Computed values

GW (G₀W₀@r2SCAN) gives Cu2Ge3O8 in C2/m a calculated least direct gap of 2.97 eV, a quasiparticle weight at valence top of 0.69 and a quasiparticle weight at conduction bottom of 0.65.
DFT (PBEsol) predicts that CsMg2Cu2As3 in Pmmm has a volume of 23 Å³ per atom.
r2SCAN meta-GGA predicts that Pb substituting for In in wurtzite InAs in P63mc (1 in 24) (remark: doubtful) has a net spin moment of the cell of 0.250 μB and a largest spin moment on one atom of 0.030 μB.
DFT (PBEsol) gives Ta2B in I4/mcm (ε_biax = +4.5% in the (001) plane, all other strains zero) a calculated band gap of 0.0 eV. In experiments on unstrained Ta2B (C16 (Al2Cu type), I4/mcm), the band gap is 0 eV (a metal, no gap).